Calculated properties

At the G0W0@PBEsol level, rhombohedral Fe3Ni (space group No. 166) shows an excited-electron lifetime at 2 eV from one-shot GW on top of PBEsol of 3.2 fs, an electron inelastic mean free path at 2 eV (G0W0 on top of PBEsol) of 1.1 nm, an electron inelastic mean free path at 5 eV (G0W0 on top of PBEsol) of 1.1 nm, an inelastic lifetime τ of 2 eV holes from PBEsol-based G0W0 of 2.9 fs, a hole λ_inel (2 eV, G₀W₀ on PBEsol) of 0.6 nm and a majority-to-minority electron IMFP ratio λ↑/λ↓ at 2 eV from G₀W₀ with a PBEsol starting point of 20.3. At the G0W0@PBEsol level, orthorhombic MnFeP (space group Pnma) shows an excited-electron lifetime at 2 eV from one-shot GW on top of PBEsol of 3.1 fs, an electron inelastic mean free path at 2 eV (G0W0 on top of PBEsol) of 0.7 nm, an electron inelastic mean free path at 5 eV (G0W0 on top of PBEsol) of 0.7 nm, an inelastic lifetime τ of 2 eV holes from PBEsol-based G0W0 of 2.6 fs, a hole λ_inel (2 eV, G₀W₀ on PBEsol) of 0.3 nm and a majority-to-minority electron IMFP ratio λ↑/λ↓ at 2 eV from G₀W₀ with a PBEsol starting point of 5.1.